Computed values

Calculations on lead titanate (#12) with r2SCAN yield a cell volume V of 279.4 Å³ and a number of formula units Z of 4. With r2SCAN, we obtain for zinc-blende cadmium selenide (#216) a cell volume of 229.9 Å³ and a number of formula units Z of 4. Calculations on Ba₂SiGe (#38) with MS2 yield a cell volume of 256.7 Å³ and a number of formula units Z of 2. Calculations on A15 Mo₃Ga with MS2 yield a unit cell volume of 119.4 Å³ and a number of formula units Z of 2.